First-principles data

- tetragonal Te in No. 123: r2SCAN+D3(BJ) unit cell volume 31.72 Å³, number of atoms in the cell 1, volume per atom 31.72 Å³